First-principles data

formula	symmetry	system	theory	Sommerfeld coefficient [mJ/(mol K²)]
Mn12Si5	R32, #155	-	PBEsol+DMFT	253.0
Mo4Cr3WMn4Al4	P-43m	-	PBEsol+DMFT	111.98
RuPt	P4/nmm, #129	-	PBEsol+DMFT	4.838
Hf2Ti2C	P-3m1, #164	at the lattice parameters of Hf2Ti2O	PBEsol+DMFT	8.405
Nb4InB2P	P-6m2	-	PBEsol+DMFT	5.656
Ta3VGa4	Cm	-	PBEsol+DMFT	7.648
Ca2Rh2Zn	C2/c	(100) surface, 14.1 Å film	PBEsol+DMFT	4.740
Ni4Si	I4/m	-	PBEsol+DMFT	14.225
TiTaRe2	Pmmm, #47	-	PBEsol+DMFT	4.668
Ni3In2	P-3m1	-	PBEsol+DMFT	13.420
Ni5Cu6	C2/m, #12	-	PBEsol+DMFT	38.64
Hf2Nb2CN3	Pmmm, #47	-	PBEsol+DMFT	7.840